Crystal & Space group & Theory & Photon energy hν at the 1 per micron onset of direct absorption [eV] & Calculated onset–gap separation (E_onset − E_gap) [eV] & Photon energy hν at the 10 per micron onset of direct absorption [eV] & Coefficient of direct absorption for 589 nm light [per μm] & Ideal solar cell efficiency for a 0.5 μm thick absorber with direct absorption only [%] \\
\hline
monoclinic BaCl₈Ga₂Hf & P2/m & r²SCAN+rVV10 shifted to the HSE06 gap & 3.75 & 0.31 & 3.84 & 0.00 & 0.4 \\
Ba2Mg3F10 & C2/m & r²SCAN shifted to the HSE06 gap & 9.57 & 0.09 & 10.39 & 0.00 & 0.0 \\
trigonal At₃Fr₂K & P3̄m1 & r²SCAN shifted to the HSE06 gap+SOC & 2.95 & 0.03 & 4.10 & 0.00 & 5.0 \\
monoclinic BeBr₄Tl₂ & P2₁/m & r²SCAN shifted to the HSE06 gap+SOC & 3.85 & 0.08 & 4.26 & 0.00 & 0.1 \\
orthorhombic Gd₂O₇TaY & Cmcm & r²SCAN shifted to the HSE06 gap & 5.39 & 0.34 & 5.90 & 0.00 & 0.0 \\
C26H24Br2CuN4O8 & P-1 & r²SCAN+rVV10 shifted to the HSE06 gap & 4.27 & 0.63 & 5.28 & 0.00 & 0.0 \\
Mn(H2SO4)2(HSO4)2 & P21/c & r²SCAN+U+rVV10 shifted to the HSE06 gap & 8.15 & 1.66 & 8.38 & 0.00 & 0.0 \\
Ac2CrO6 & C2/c & r²SCAN shifted to the HSE06 gap & 3.16 & 0.09 & 3.35 & 0.00 & 3.0 \\
orthorhombic Ac₄AuLiO₈ & Cmmm & r²SCAN shifted to the HSE06 gap & 3.62 & 0.65 & 4.90 & 0.00 & 1.2 \\
BaSi2TeO8 & C2/m & r²SCAN shifted to the HSE06 gap & 4.76 & 0.28 & 5.41 & 0.00 & 0.0 \\
Mg2AtBr3 & P-3m1 & r²SCAN+rVV10 shifted to the HSE06 gap & 4.62 & 0.07 & 5.34 & 0.00 & 0.0 \\
orthorhombic F₂Ga₂GeO₄ & Pnma & r²SCAN shifted to the HSE06 gap & 5.63 & 0.55 & 6.39 & 0.00 & 0.0 \\
monoclinic Cl₂Cs₂F₄U & C2/m & r²SCAN+U shifted to the HSE06 gap & 5.98 & 2.22 & 6.14 & 0.00 & 0.0 \\
rhombohedral B₇ClO₁₃Zn₃ & R3c & r²SCAN shifted to the HSE06 gap & 7.11 & 0.37 & 7.71 & 0.00 & 0.0 \\
monoclinic Ba₂O₁₇P₆ & P2₁/c & r²SCAN shifted to the HSE06 gap & 7.87 & 0.80 & 8.80 & 0.00 & 0.0 \\
rhombohedral AlMgNaO₁₂S₃ & R3c & r²SCAN shifted to the HSE06 gap & 8.78 & 1.31 & 9.69 & 0.00 & 0.0 \\